First-principles data

Ba<sub>2</sub>CaI<sub>3</sub>Br<sub>3</sub> (space group P3)
functional: r²SCAN+rVV10
total spin moment: 0.00 μB/formula unit

RuV<sub>3</sub>O<sub>8</sub> (space group Cmmm)
functional: GGA-PBEsol
remark: another spin order may be lower
total spin moment: 0.54 μB/formula unit